## tetragonal FeRh3Ni3 [I4mm]
PET-OMat-S (machine-learned potential) results
volume of the conventional unit cell: 174.3 Å³
number of formula units Z: 2
volume per atom: 12.45 Å³

## tetragonal LiHg2FeTe4 [I-42m]
r2SCAN+rVV10 results
volume of the conventional unit cell: 505.8 Å³
number of atoms in the cell: 16

## monoclinic CsLaGeS4 [P2_1]
DFT-PBE results
volume of the conventional unit cell (Z = 2): 429.0 Å³

## orthorhombic CoBrCl [Pmm2]
DFT-PBE results
volume of the conventional unit cell (Z = 1): 91.98 Å³

## cubic Tl4MoS4 [P-43m]
DFT (LDA) results
volume of the conventional unit cell: 226.4 Å³
number of formula units Z: 1

## tetragonal Nb3Hg2 [I4/mmm]
DFT-PBEsol results
volume of the conventional unit cell: 186.4 Å³
number of atoms in the cell: 10

## rhombohedral MgSrNF [R3m]
DFT-HSE06 results
volume of the conventional unit cell (hexagonal axes, 12 atoms): 226.3 Å³
volume per atom: 18.85 Å³

## monoclinic CdC2N2S2 [C2/c]
PET-MAD-S 1.6 (machine-learned potential) results
volume of the conventional unit cell (28 atoms): 534.8 Å³

## orthorhombic ZrPb2 [Fddd]
DFT-r2SCAN results
volume of the conventional unit cell (48 atoms): 1318 Å³

## LaMoN3 [R3c]
r2SCANh results
volume of the conventional unit cell (hexagonal axes, 30 atoms): 391.8 Å³

## tetragonal SrSi2
DFT-r2SCAN results
volume of the conventional unit cell (Z = 4): 273.2 Å³

## cubic ordered Sn0.5Si0.5O2 [F-43m]
DFT-PBEsol results
volume of the conventional unit cell (24 atoms): 537.9 Å³
volume per atom: 22.41 Å³